Computed values

Fe7Co in Im-3m
functional: SevenNet-l3i5 (machine-learned potential)
cell volume V (16 atoms): 187.2 Å³

MgZn$_2$WN$_4$ in I$\bar{4}$2m, no. 121
functional: SOGGA11
cell volume V (Z = 2): 199.7 Å³

NbRu$_2$Zn in Fm$\bar{3}$m, no. 225
functional: DFT-PBEsol
cell volume V (Z = 4): 228.3 Å³

HfZr$_3$C$_4$ in Pm$\bar{3}$m, no. 221
functional: DFT-PBEsol
cell volume V: 100.8 Å³
number of formula units Z: 1

CsKAu$_2$F$_8$ in Imm2, no. 44
functional: DFT-HSE06
cell volume V (24 atoms): 456.0 Å³

MgNi$_2$As$_2$ in I4/mmm, no. 139
functional: r2SCAN+rVV10
cell volume V (Z = 2): 151.9 Å³

Ca3Ga3N5 in P-1
functional: DFT-r2SCAN
cell volume V (22 atoms): 303.4 Å³

A15 trivanadium silicide
functional: DFT (LDA)
cell volume V: 98.19 Å³
number of formula units Z: 2

CeRhCd in P$\bar{6}$2m, no. 189
functional: DFT-r2SCAN
cell volume V: 198.9 Å³
number of formula units Z: 3

Li$_2$MnF$_4$ in C2/m, no. 12
functional: PBE+U
cell volume V (28 atoms): 319.5 Å³

kesterite MgCu$_2$SnSe$_4$
functional: PBEsol+D3
cell volume V: 367.0 Å³
number of atoms in the cell: 16

SrCa3O4 in R-3m
functional: DFT-r2SCAN
cell volume V (hexagonal axes, 24 atoms): 350.2 Å³

K2NaSnOF5 in I4mm
functional: DFT-r2SCAN
cell volume V: 307.7 Å³
number of atoms in the cell: 20
volume per atom: 15.39 Å³

SrV2O6 in C2/m
functional: DFT-PBEsol
cell volume V (18 atoms): 295.1 Å³

Rh2Co8Ni in C2/m
functional: DFT-PBEsol
cell volume V: 244.6 Å³
number of formula units Z: 2

Cd$_3$STe$_2$ in Cm, no. 8
functional: DFT-PBE
cell volume V: 785.2 Å³
number of atoms in the cell: 24

mercury(II) telluride in F$\bar{4}$3m, no. 216
functional: HSE06+D3
cell volume V (Z = 4): 267.8 Å³

TaW$_2$Mo$_2$ in C2/m, no. 12
functional: EAM (force field)
cell volume V (Z = 2): 161.7 Å³
volume per atom: 16.17 Å³

ZnBeSi$_2$As$_4$ in I$\bar{4}$, no. 82
functional: DFT-PBEsol
cell volume V (Z = 2): 319.7 Å³

BaGa2As2 in R-3m
functional: DFT-PBEsol
cell volume V (hexagonal axes): 382.7 Å³
number of formula units Z: 3

SrGeS$_2$ in C2/m, no. 12
functional: r2SCAN+rVV10
cell volume V: 454.1 Å³
number of atoms in the cell: 16

GdZnGaGe$_2$ in P3m1, no. 156
functional: DFT-r2SCAN
cell volume V (5 atoms): 104.1 Å³

Ag$_4$InBi$_3$Sb$_4$ in Pm, no. 6
functional: PET-OMat-S (machine-learned potential)
cell volume V: 310.5 Å³
number of atoms in the cell: 12
volume per atom: 25.88 Å³

YCuIn$_2$ in I4/mmm, no. 139
functional: DFT-r2SCAN
cell volume V (Z = 4): 341.9 Å³